Calculated properties

Calculations on AuCd in P63/mmc with RPBE yield a density of states within about 0.2 eV of the Fermi energy of 0.249 states/eV per atom and an average band velocity magnitude at EF of 11.61 10⁵ m/s. With r²SCAN, we obtain for TaMo2 in I4/mmm (in the unit cell of TaNi2) a density of states within about 0.2 eV of the Fermi energy of 0.557 states/eV per atom, an average band velocity magnitude at EF of 7.786 10⁵ m/s, a directionally averaged bare plasma frequency of 9.644 eV, a basal-plane Drude plasma energy ħω_p of 9.593 eV, a free-carrier plasma energy in the c direction of 9.745 eV and a (ρλ)_avg over directions of 5.185 10⁻¹⁶ Ω m². With WC, we obtain for A15 Nb3Sn a density of states within about 0.2 eV of the Fermi energy of 1.444 states/eV per atom. Calculations on Ag2Cu3NiSn2 in R3m (pressurized to 3 GPa) with LDA yield a density of states within about 0.2 eV of the Fermi energy of 0.339 states/eV per atom. With GGA-PBE, we obtain for TaNbC2 in P-6m2 a density of states within about 0.2 eV of the Fermi energy of 0.447 states/eV per atom and an average band velocity magnitude at EF of 5.932 10⁵ m/s. With GGA-PBEsol, we obtain for TiP-type ZrAs in P63/mmc (+1.2% biaxial strain in the (0001) plane) a density of states within about 0.2 eV of the Fermi energy of 0.319 states/eV per atom, a strain energy per atom of 3.236 meV/atom and an average in-plane normal stress (+ tensile, − compressive) of 2.112 GPa. Calculations on In2AlAsSb2 in P3m1 with GGA-PBEsol yield a density of states within about 0.2 eV of the Fermi energy of 0.045 states/eV per atom. With LAK, we obtain for B20 PtAl (pressurized to 7.5 GPa) a density of states within about 0.2 eV of the Fermi energy of 0.177 states/eV per atom.